Simulation summary

Q: What does BSE on r²SCAN give for Hg2CdO2(SO4) in P-1?
A: The oxygen K-edge XANES linear dichroic signal is 2.69 Mb and the energy of the first O K-edge peak below the conduction band minimum (BSE) is -3.5 eV.